First-principles data

Crystal; Symmetry; Theory; Position of the reflectivity dip [nm]; Reflectance at the dip [%]
BaGa2Bi2; I4/mmm, no. 139; r2SCAN+rVV10; 660; 45
Y6GeS5; C2/m, no. 12; r2SCAN meta-GGA; 610; 13
La4SbS3; Pmmm, no. 47; r2SCAN+rVV10; 620; 17
YNiZn; P-62m, no. 189; r2SCAN meta-GGA; 550; 53
NaTa2Te4; C2/m, no. 12; r2SCAN+rVV10; 720; 30
TiIrZn2; P21/m; r2SCAN meta-GGA; 480; 48
NiAgZn2; R-3m, no. 166; r2SCAN meta-GGA; 540; 51
Sc6N5; C2/m; r2SCAN meta-GGA; 510; 21
Y4Ag3In; R-3m, no. 166; r2SCAN meta-GGA; 460; 38
SrPd3Si2; Imma, no. 74; r2SCAN meta-GGA; 650; 38
CaCu4Sb2; R-3m, no. 166; r2SCAN meta-GGA; 470; 45
FePd2; I4/mmm, no. 139; r2SCAN meta-GGA; 700; 57
Sr3AuSn3Bi2; P-62m, no. 189; r2SCAN+rVV10; 740; 44
Ba2CaAu3Bi4; P-4m2, no. 115; r2SCAN+rVV10; 560; 43
Ca2Fe2C3; C2/m, no. 12; r2SCAN meta-GGA; 740; 38
Y3Ag2Ga; P4/mmm, no. 123; r2SCAN meta-GGA; 440; 40
AgTeF6; P-31c; r2SCAN meta-GGA; 490; 0.0